Simulation summary

Mg2ZnN2 [#139], Mg-site Al, in equilibrium with the host's decomposition products by r²SCAN with HSE06 band edges (remark: further charges may be stable) → formation energy with Fermi level in mid gap 0.59 eV
PtS2 [R-3m], interstitial Pt, in the growth that favours it most by r²SCAN+rVV10 with HSE06 band edges → formation energy with Fermi level in mid gap 1.89 eV
GeSi7 [P-43m], interstitial H, in the growth that favours it most by r²SCAN with HSE06 band edges → formation energy with Fermi level in mid gap 2.06 eV
K3NaTh2O6 [#15], missing O atom, 8f site at (0.15, 0.27, 0.65), most favorable growth conditions for the defect by r²SCAN with HSE06 band edges (remark: further charges may be stable) → formation energy with Fermi level in mid gap 1.02 eV
SrNiF6 [R-3m], Y on Sr's site, in the growth that favours it most by r²SCAN with HSE06 band edges (remark: further charges may be stable) → formation energy with Fermi level in mid gap 0.71 eV
Ga2S3 [#44], Ga-site Cr, growth conditions most conducive to defect formation by r²SCAN with HSE06 band edges → formation energy with Fermi level in mid gap 1.43 eV
BaCuScS3 [#63], missing S atom, 8f site at (0, 0.37, 0.55), most favorable growth conditions for the defect by r²SCAN with HSE06 band edges (remark: further charges may be stable) → formation energy with Fermi level in mid gap 1.83 eV
Bi2Se3 [#12], missing Se atom, Wyckoff position 4i (0.43, 0, 0.14), at the chemical potential limit that most favours the defect by r²SCAN+rVV10 with HSE06 band edges (remark: further charges may be stable) → formation energy with Fermi level in mid gap 0.52 eV